Computed values

According to G₀W₀@r2SCAN, BeCdTe₂ (I-42d) (start: r²SCAN) has a minimum over k of Ec(k) − Ev(k) in r2SCAN-based G0W0 of 3.05 eV and a difference between the direct and fundamental band gaps (G0W0 from r2SCAN) of 0.04 eV.
According to G₀W₀@r2SCAN, zinc-blende AlP (start: r²SCAN) has a minimum over k of Ec(k) − Ev(k) in r2SCAN-based G0W0 of 4.27 eV and a difference between the direct and fundamental band gaps (G0W0 from r2SCAN) of 1.59 eV. Experiment gives AlP (F-43m) a smallest direct gap of 3.6 eV (298 K).